With CHGNet 0.3.0+D3(BJ) (machine-learned potential), we obtain for Sc2In2Al3N7 [Cm] a conventional cell volume (28 atoms) of 293.9 Å³.

With EAM (force field), we obtain for PdAg5 [Cmmm] a conventional cell volume of 199.4 Å³, a number of atoms in the cell of 12 and a volume per atom of 16.62 Å³.

Calculations on Pb9Cd3Se4S2Te6 [C2/m] with r2SCAN yield a conventional cell volume (Z = 2) of 1436 Å³.

With PBE+D3(BJ), we obtain for rhombohedral Bi2Se3 [R-3m] a conventional cell volume (hexagonal axes) of 422.9 Å³, a number of formula units Z of 3 and a volume per atom of 28.20 Å³.

With PET-OMAD-S (machine-learned potential), we obtain for CaBe3 [P63/mmc] a conventional cell volume (8 atoms) of 124.6 Å³ and a volume per atom of 15.58 Å³.

With AM05, we obtain for Au2SiSe3 [Cc] a conventional cell volume (Z = 4) of 570.1 Å³.

Calculations on Y2NbPt4Ge3 [P-4m2] with r2SCAN yield a conventional cell volume of 187.0 Å³, a number of formula units Z of 1 and a volume per atom of 18.70 Å³.

Calculations on In5SbAlP7 [R3m] with PBEsol yield a conventional cell volume (hexagonal axes) of 1066 Å³ and a number of formula units Z of 3.

Calculations on Zn3Cd2S3Se2 [Cm] with PBE yield a conventional cell volume of 474.1 Å³ and a number of atoms in the cell of 20.

Calculations on Ni5CuSb2 [R-3m] with HSE06 yield a conventional cell volume (hexagonal axes) of 306.0 Å³ and a number of formula units Z of 3.

Calculations on Li2ThPd5 [I4/mmm] with r2SCAN yield a conventional cell volume of 252.0 Å³ and a number of formula units Z of 2.

Calculations on Mg6NPAs2 [Fm-3m] with r2SCAN+rVV10 yield a conventional cell volume of 714.0 Å³ and a number of atoms in the cell of 40.

With r2SCAN+U, we obtain for PbCoF6 [R-3] a conventional cell volume (hexagonal axes) of 333.6 Å³ and a number of atoms in the cell of 24.

Calculations on Y4Zr3O12 [P-1] with r2SCAN yield a conventional cell volume of 251.9 Å³ and a number of formula units Z of 1.

Calculations on RbV3F9 [P6/mmm] with r2SCAN+U yield a conventional cell volume of 190.6 Å³ and a number of atoms in the cell of 13.

With r2SCAN+rVV10, we obtain for Cu3CdSbS5 [C222] a conventional cell volume of 2426 Å³ and a number of atoms in the cell of 120.

With r2SCAN, we obtain for Sr3Au2Sn3 [Cmcm] a conventional cell volume (Z = 4) of 908.5 Å³.

With PET-MAD-S 1.6 (machine-learned potential), we obtain for BeCu2F4 [I-42m] a conventional cell volume of 150.0 Å³, a number of formula units Z of 2 and a volume per atom of 10.71 Å³.

Calculations on RbLi2H3 [Immm] with PET-MAD-S 1.6 (machine-learned potential) yield a conventional cell volume of 155.8 Å³, a number of formula units Z of 2 and a volume per atom of 12.98 Å³.

Calculations on ordered Mo0.5W0.5O3 [P4mm] with RPBE (remark: doubtful: it relaxed to a cell whose proportions differ from the given one's by over 8%) yield a conventional cell volume (8 atoms) of 126.3 Å³.

With r2SCAN, we obtain for aluminum monoxycarbide (Al2CO) [Pmc21] a conventional cell volume (8 atoms) of 88.64 Å³.

With LAK, we obtain for BaSr2SnC [P4/mmm] a conventional cell volume of 163.9 Å³ and a number of atoms in the cell of 5.

Calculations on LaGaSi [C2/m] with HSE06 yield a conventional cell volume of 265.5 Å³ and a number of formula units Z of 4.

With HSE06, we obtain for In2Ga2P3As [P-4m2] a conventional cell volume of 188.5 Å³, a number of formula units Z of 1 and a volume per atom of 23.57 Å³.